Computed values

Ba2CaCo2O6 (space group R-3m) by r2SCAN+U (remark: has imaginary modes) -> frequency of the most unstable phonon mode -122 cm-1, phonon cut-off frequency ν_max 795 cm-1, frequency of the highest longitudinal optical (LO) mode at the Γ point 774 cm-1
InMnS3Y (space group #63) by r²SCAN (remark: has imaginary modes) -> frequency of the most unstable phonon mode -33 cm-1, phonon cut-off frequency ν_max 345 cm-1, frequency of the highest longitudinal optical (LO) mode at the Γ point 345 cm-1